Q: What does r²SCAN+U give for CrSbF<sub>4</sub> in Pmn2<sub>1</sub>?
A: The mean Bader atomic volume of chromium is 10.1 Å³, the mean Bader atomic volume of antimony is 27.1 Å³ and the mean Bader atomic volume of fluorine is 15.4 Å³.